Crystal	Symmetry	System	Method	Longest center-to-vertex distance in the Ta coordination polyhedron [angstrom]	out-of-plane strain normal to (001) [%]
TaAs2	C2/m	-2% biaxial strain in the (001) plane	DFT (r2SCAN)	3.354	1.173